With PBEsol, quasi-harmonic to first order, at constant pressure, with the electrons' part, if any, we obtain for MnCrSi2 [No. 4] a C_p at 300 K (PBEsol) of 87.6 J/(mol K).
Calculations on Mg4B6O13 [No. 217] with PBEsol, quasi-harmonic to first order, at constant pressure, with the electrons' part, if any yield a C_p at 300 K (PBEsol) of 317 J/(mol K).
Calculations on CdCN2 [R-3m] with PBEsol, quasi-harmonic to first order, at constant pressure, with the electrons' part, if any yield a C_p at 300 K (PBEsol) of 70.8 J/(mol K).
Calculations on monoclinic Ga2O3 with PBEsol, quasi-harmonic to first order, at constant pressure, with the electrons' part, if any yield a C_p at 300 K (PBEsol) of 94.0 J/(mol K). As measured, it has a heat capacity of 91.8 J/(mol K) (298 K).
Calculations on Ni2LaP2 [No. 139] with PBEsol, quasi-harmonic to first order, at constant pressure, with the electrons' part, if any yield a C_p at 300 K (PBEsol) of 119.5 J/(mol K).
With PBEsol, quasi-harmonic to first order, at constant pressure, with the electrons' part, if any, we obtain for NiGd2BaO5 [No. 71] a C_p at 300 K (PBEsol) of 197.1 J/(mol K).
Calculations on Pd2RuCo3 [No. 11] with PBEsol, quasi-harmonic to first order, at constant pressure, with the electrons' part, if any yield a C_p at 300 K (PBEsol) of 148.2 J/(mol K).
With PBEsol, quasi-harmonic to first order, at constant pressure, with the electrons' part, if any, we obtain for Al2NiMn [No. 123] a C_p at 300 K (PBEsol) of 90.8 J/(mol K).
With PBEsol, quasi-harmonic to first order, at constant pressure, with the electrons' part, if any, we obtain for Os3W [No. 194] a C_p at 300 K (PBEsol) of 98.0 J/(mol K).
Calculations on Ti10SiSb5 [No. 97] with PBEsol, quasi-harmonic to first order, at constant pressure, with the electrons' part, if any yield a C_p at 300 K (PBEsol) of 386 J/(mol K).
Calculations on trirutile Cr2TeO6 with PBEsol, quasi-harmonic to first order, at constant pressure, with the electrons' part, if any yield a C_p at 300 K (PBEsol) of 164.7 J/(mol K).
Calculations on TaCaN2 [No. 166] with PBEsol, quasi-harmonic to first order, at constant pressure, with the electrons' part, if any yield a C_p at 300 K (PBEsol) of 81.2 J/(mol K).